DFT results

BaSr₃Se₃Te (space group Pmmm) by MACE-MPA-0 (machine-learned potential) -> unit cell volume 275.8 Å³, number of formula units Z 1, volume per atom 34.47 Å³
Zr₃NbV₄Ge₄ (space group I4mm) by SOGGA -> cell volume 382.7 Å³, number of formula units Z 2, volume per atom 15.95 Å³